When Zn2Pt2Sr (space group P4/nmm, #129) is calculated with r2SCAN, the interband ε2 (3 eV) is 10 and the interband ε2 (5 eV) is 4.6.
When P41212 SiO2(101) on Pnnm CaBr2(110) is calculated with r2SCAN+rVV10 with HSE06 band edges, the valence offset (film less substrate) is -1.53 eV and the conduction offset (film less substrate) is 0.14 eV.